DFT results

When GaAsAl4N2P4 in Cm is calculated with GGA-PBEsol, the K$_0$ is 90 GPa.

When Nd$_2$CoPtO$_6$ in P2$_1$/c is calculated with HSE (remark: 4f levels left out), the calculated E$_g$^dir is 3.47 eV and the calculated band gap including spin-orbit coupling is 3.26 eV.

We ran GGA-PBEsol on In6GaAlAs8 in R3m and found that its min. optical phonon freq. at Γ (imag. as negative) is 23.13 cm⁻¹, its isotropic average of the lattice thermal conductivity tensor at 300 K is 12.75 W/(m K), its κ$_L$ perpendicular to c at 300 K is 13.90 W/(m K), its lattice contribution to the c-axis thermal conductivity at 300 K is 10.45 W/(m K) and its direction-averaged lattice contribution to the thermal conductivity at 300 K with every element isotopically pure is 12.77 W/(m K).

When BaSr$_3$Mo$_4$O$_{12}$ in P4/nmm is calculated with r²SCAN+U, the EFG V$_{zz}$ (Ba) is -2.31 ×10²¹ V/m², the quadrupole asymmetry parameter for barium is 0.00, the Ba quadrupolar coupling constant C$_Q$ (absolute value) is 13.2 MHz and the highest nuclear quadrupole resonance frequency of barium is 6.60 MHz.

When Ca$_2$ZrSnN$_4$ in P2/m is calculated with r²SCAN + spin-orbit coupling, the valence-band spin-splitting energy is 0.00 meV, the coefficient α of the SOC-induced valence-band spin splitting is 0.00 eV Å, the spin-orbit-induced spin splitting in the conduction band is 0.00 meV and the coefficient α of the linear-in-k spin splitting in the conduction band is 0.00 eV Å.

When K4Tb3ErSe8 in R-3m is calculated with r²SCAN+rVV10, the conduction-band effective mass parallel to the ab plane is 0.50 m₀ and the m$_e$*[001] is 0.75 m₀.

When TiGeO3 in I4/m is calculated with r²SCAN+U+rVV10, the Ge quadrupolar coupling constant C$_Q$ (absolute value) is 112 MHz and the highest nuclear quadrupole resonance frequency of germanium is 18.6 MHz.

We ran GGA-PBEsol on BaPbLu$_4$O$_8$ in Amm2 and found that its min. optical phonon freq. at Γ (imag. as negative) is 22.61 cm⁻¹, its ⟨ε$_∞$⟩ is 5.012 and its mean long-wavelength refractive index is 2.239.